1. LiSr2Si3 (Fddd, No. 70): r2SCAN+SOC (remark: The undoped crystal's own electrons and holes change the coefficient by 10 μV/K or more up to 10²⁰ per cm³ at 300 K, up to 10²⁰ at 600 K and up to 10²¹ at 900 K, and the second set's often at heavier doping and lower temperature too. Those values, of which some even have their sign reversed, hang on the gap, and on giving electrons and holes the same relaxation time. r2SCAN usually makes a gap too narrow. HSE06 gives these bands no gap) ni(300 K) 3.7e+19 per cm³, ni(600 K) 1.3e+20 per cm³, ni(900 K) 2.6e+20 per cm³
2. K4CaU3O12 (Im-3m, No. 229): r2SCAN+SOC ni(900 K) 1.8e+16 per cm³
3. AuInSnSe3 (Cmcm): r2SCAN+SOC (remark: The undoped crystal's own electrons and holes change the coefficient by 10 μV/K or more up to 10¹⁹ per cm³ at 600 K and up to 10¹⁹ at 900 K, and the second set's often at heavier doping and lower temperature too. Those values hang on the gap, and on giving electrons and holes the same relaxation time. r2SCAN usually makes a gap too narrow. HSE06 gives these bands a gap of 0.63 eV) ni(300 K) 1.6e+16 per cm³, ni(600 K) 1.6e+18 per cm³, ni(900 K) 1e+19 per cm³
4. half-Heusler TiPdSn (F-43m): HSE06+SOC ni(600 K) 2.7e+17 per cm³, ni(900 K) 5e+18 per cm³